First-principles data

| Crystal | Space group | Theory | Average frequency weighted by the Sr partial VDOS [cm⁻¹] | Average frequency weighted by the Ca partial VDOS [cm⁻¹] | Average frequency weighted by the Se partial VDOS [cm⁻¹] |
|---|---|---|---|---|---|
| Sr5CaSe6 | C2/m | r²SCAN+rVV10 | 119 | 160 | 124 |